DFT results

formula  method  E_CBM − E(last level) [eV]
Te impurity in 15-µm-thick silicon with a doping concentration of 6 × 10¹⁴ cm⁻³  PBE plus HSE06's difference at one k-point, with HSE06 band edges  0.210